Simulation summary

Within r2SCAN, tetragonal HfAu2 in I4/mmm is found to have a Hf magnetic moment of 0.09 Bohr magnetons.
BaInO3 in Pm-3m was studied in r2SCAN, where its log-log slope of magnetic moment versus volume equals 0.23 and its hydrostatic bulk modulus equals 117 GPa.
Electrons in the conduction band of orthorhombic CsCu2Br3 in Cmcm was studied in HSE06 + SOC, where its S (300 K, doping 1e+18 cm⁻³) equals -352 μV K⁻¹, its S (300 K, doping 1e+19 cm⁻³) equals -168 μV K⁻¹ and its S (300 K, doping 1e+20 cm⁻³) equals -48 μV K⁻¹.
Sr2MnSi2O7 melilite was studied in r²SCAN+U, where its average Bader volume of Sr equals 17.4 Å^3, its average Bader volume of Mn equals 12.1 Å^3, its average Bader volume of Si equals 2.9 Å^3 and its average Bader volume of O equals 16.9 Å^3.
tetragonal VCuZn2 in P4/mmm was studied in PET-OMat-S (machine-learned potential) (remark: not the ground state), where its V/N equals 14 Å³ per atom.
Within r²SCAN+U, SrV2O6 in Pnma is found to have a ΔEf of -2.7 eV per atom.
a tetragonal Sr3Cd8Ge4(101) slab in I4/mmm (top layer Sr, then Cd and Cd and, on the other side, top layer Cd, then Cd and Ge) was studied in r2SCAN, where its surface energy γ̄ (mean of top and bottom surfaces) equals 0.83 J m⁻² and its tensile surface stress averaged over both faces and all in-plane directions equals 0.6 N/m.
Within r2SCAN, PdPt6Sn in P4/mmm is found to have a N(EF) including spin-orbit coupling of 0.85 per eV per atom.
monoclinic Na2Mn2PdO6 in C2/m was studied in HSE06, where its calculated band gap equals 2.6 eV.
CeNi5 in P6/mmm was studied in r2SCAN (remark: metallic, and in good metals electrons carry most of the heat), where its bulk-to-shear modulus ratio equals 2.27, its longitudinal sound velocity vL equals 5.36 km/s, its transverse wave speed cT equals 2.82 km/s, its mean acoustic wave velocity equals 3.16 km/s, its θD equals 396 K and its minimum lattice thermal conductivity equals 1.1 W/(m K). Experiment gives it a Debye temperature of 347 K (calorimetric).
a CaHI (001) (P4/nmm)/BaMg2As2 (0001) (P-3m1) stack was studied in r²SCAN+rVV10 with HSE06 band edges, where its VBM of CaHI relative to BaMg2As2 equals -2.80 eV and its CBM of CaHI relative to BaMg2As2 equals -0.45 eV.
Rb2P3N3 in Fmmm was studied in PBEsol (remark: doubtful: the gap is so narrow that the bands may be inverted), where its electron effective mass equals 0.15 m_0.
Within HSE06, In2Sn2Se5 in C2/m is found to have a calculated Eg (direct) of 0.33 eV, a calculated band gap in the presence of spin-orbit coupling of 0.30 eV and a calculated min. direct gap (incl. SOC) of 0.30 eV.
Ru3Co in Immm was studied in PBEsol (remark: doubtful: it relaxed to a cell whose proportions differ from the given one's by over 8%), where its ΔEf equals 0.4 eV per atom.
Within MGGAC, trigonal manganese diselenide (MnSe2) in P-3m1 (up-up-down spin configuration) is found to have a highest spin moment of any atom of 3.329 Bohr magnetons. In experiments on MnSe2 (cubic, Pa-3), the ordered moment is 5 μB (for Mn, 4.2 K).
Within HSE06+D3, rhombohedral Na3Li(SO4)2·6H2O in R3c is found to have a calculated band gap of 7.3 eV.
Within r²SCAN, with faces that a learned potential relaxed and DFT didn't, trigonal Sr3IrO6 in P-31c is found to have a 5 nm particle formation energy from slabs optimized with a machine learning potential rather than DFT of -2.149 eV per atom.
Within r2SCAN, tetragonal LaNiRhGa2 in P4/nmm is found to have a number of electrons in occupied 4d states per Rh atom of 8.4, a Rh 4d-band center vs. EF (occupied states) of -2.51 eV, a number of electrons in occupied 4s states per Ga atom of 1.2, a Ga 4s-band center vs. EF (occupied states) of -6.59 eV, a number of electrons in occupied 4p states per Ga atom of 2.2 and a Ga 4p-band center vs. EF (occupied states) of -2.77 eV.
monoclinic V4S3O3 in C2 was studied in PBEsol, where its lowest zone-centre optic mode frequency (negative when imaginary) equals 25.32 cm-1.
Within r²SCAN with HSE06 band edges, an oxygen-site vacancy (V_O) in monoclinic Ca2Bi2O5 in P21/c (Wyckoff position 4e (0.31, 0.68, 0.94), at the chemical potential limit most favorable to the defect) (remark: further charges may be stable; By its imaginary polar vibration the perfect crystal would distort at 0 K, and these numbers are for the undistorted form) is found to have a ΔHf (EF = E_VBM + Eg/2) of 0.40 eV.
Within r2SCAN, orthorhombic Hf2NiN in Cmcm is found to have a Vzz at the Ni nucleus of -4.69 ×10²¹ V/m², an EFG asymmetry parameter η at the Ni site of 0.32, an absolute value of eQV_zz/h at the nickel nucleus of 18.4 MHz, a highest-frequency Ni NQR line of 9.35 MHz, a Vzz at the N nucleus of -1.32 ×10²¹ V/m² and an EFG asymmetry parameter η at the N site of 0.67.
Within HSE06, an α-barium aluminum pentafluoride(110) slab (top layer a half layer of F, then F, from the bulk band edges) is found to have a surface ionization potential of 10.4 eV.
monoclinic MgCd2BeSSe3 in Pm was studied in B3PW91, where its calculated band gap equals 2.5 eV.
PdAu3Al in C2/m was studied in r2SCAN, where its closest Pd–Al contact distance equals 2.54 Å and its closest Au–Al contact distance equals 2.66 Å.